| Compound | Space group | Method | Result |
|---|---|---|---|
| triclinic SeIBr | P1, triclinic | r2SCAN+D3(BJ) | cell volume V 223.5 Å³; number of formula units Z 2 |
| W2Pd2AgAu | Imma | r2SCAN | cell volume V (Z = 4) 383.5 Å³; volume per atom 15.98 Å³ |
| FeB-type lanthanum monosilicide | - | revTPSS | cell volume V (Z = 4) 201.4 Å³; volume per atom 25.18 Å³ |
| tetragonal HfSiAs | P4/nmm, tetragonal | r2SCAN | cell volume V 106.0 Å³; number of atoms in the cell 6 |
| wolframite-type MnMoO4 | P2/c | r2SCAN+rVV10 | cell volume V 132.4 Å³; number of formula units Z 2; volume per atom 11.03 Å³ |
| cubic SrF2 | Fm-3m | PET-MAD-S 1.6 (machine-learned potential) | cell volume V 194.6 Å³; number of formula units Z 4 |
| NaBr | P42/mnm | r2SCAN | cell volume V 289.8 Å³; number of atoms in the cell 8 |
| B2 TiZn | - | PBEsol | cell volume V (Z = 1) 29.83 Å³ |
| LuCd2InS4 | P-3m1 | HSE06 | cell volume V (Z = 1) 203.0 Å³ |
| Rb2InGe4As7 | Cm | r2SCAN+rVV10 | cell volume V 772.2 Å³; number of atoms in the cell 28 |
| rhombohedral Sc2Al3Ge | R-3m, rhombohedral | r2SCAN+SOC | cell volume V (hexagonal axes) 317.0 Å³; number of formula units Z 3 |
| FePtNi2 | P4/mmm | HSE06 | cell volume V 50.31 Å³; number of atoms in the cell 4 |